| Formula | Symmetry | Theory | L* (CIELAB colour) | a* coordinate in CIELAB color space | CIE 1976 b* coordinate | C* (CIELAB color) |
|---|---|---|---|---|---|---|
| Zr2TcRu | Fm-3m | DFT (r2SCAN) | 78 | 1 | -1 | 2 |
| HfZr2Se4 | C2/m | DFT (r2SCAN) | 58 | 13 | -2 | 13 |
| LaAuGe3 | Cmcm | DFT (r2SCAN) | 83 | 3 | 1 | 3 |
| HfZr2Ga9 | P4/mmm | DFT (r2SCAN) | 80 | 5 | -3 | 6 |
| Mg2Pd3 | C2/m | DFT (r2SCAN) | 83 | 0.00 | 5 | 5 |
| Zr3Ag2 | I4/mmm | DFT (r2SCAN) | 80 | -2 | 3 | 4 |
| WRhPt | I4mm | DFT (r2SCAN) | 85 | 3 | 2 | 3 |
| Sr2Au4Ge3Si | P-4m2 | DFT (r2SCAN) | 76 | 4 | 4 | 6 |
| ScTaN2 | P6_3/mmc | DFT (r2SCAN) | 76 | 1 | -5 | 5 |
| Rh6ZnGa5 | Cmmm | DFT (r2SCAN) | 74 | -2 | -1 | 2 |
| CaRhIn4 | Cmcm | DFT (r2SCAN) | 84 | 1 | 5 | 5 |
| PtInGe | P4/nmm | DFT (r2SCAN) | 82 | 3 | 8 | 9 |
| IrPdIn2 | P4/mmm | DFT (r2SCAN) | 71 | 6 | 2 | 6 |
| Zr3Co2CuAl3 | P-62m | DFT (r2SCAN) | 81 | 0.00 | 3 | 3 |
| Ca2Co2SiC | Immm | DFT (r2SCAN) | 71 | 2 | -6 | 6 |
| Sc2Cu4Ga3 | Cmce | DFT (r2SCAN) | 79 | 4 | 11 | 11 |
| YPtAl6 | P4/mmm | DFT (r2SCAN) | 80 | 1 | 0.00 | 1 |
| ordered AgIn0.5Ga1.5 | R-3m | DFT (r2SCAN) | 93 | 0.00 | 0.00 | 0.00 |
| Li2La2Si3 | Cmcm | DFT (r2SCAN) | 74 | 0.00 | 2 | 2 |
| Ti2MnCoRh2Ga2 | P-4m2 | DFT (r2SCAN) | 76 | -1 | -1 | 2 |
| CaAg6Au6 | Immm | DFT (r2SCAN) | 88 | -1 | 19 | 19 |
| ordered Cu7In0.5Ga0.5 | P4/mmm | DFT (r2SCAN) | 87 | 3 | 17 | 17 |
| MnNpO4 | Cmmm | r2SCAN+U | 51 | -1 | -6 | 6 |
| Pd2PtSn | P4/mmm | DFT (r2SCAN) | 85 | -1 | 3 | 3 |
| ferrite (iron) | - | DFT (r2SCAN) | 77 | 0.00 | 3 | 3 |
| SrLaIr | P21/m | DFT (r2SCAN) | 68 | 1 | -1 | 1 |
| TaNbMnB4 | Imm2 | DFT (r2SCAN) | 77 | 0.00 | 4 | 4 |
| Ag3Zn3In | P6_3/m | DFT (r2SCAN) | 86 | 0.00 | -4 | 4 |
| Mg2RhCu3 | R-3m | DFT (r2SCAN) | 86 | -2 | 2 | 2 |
| Sc2MgP2 | P4/mbm | DFT (r2SCAN) | 74 | 2 | 4 | 5 |
| YMg3Pd | P2_1/m | DFT (r2SCAN) | 85 | -2 | 4 | 5 |
| ScMgIn | P6_3/mmc | DFT (r2SCAN) | 71 | 7 | -2 | 7 |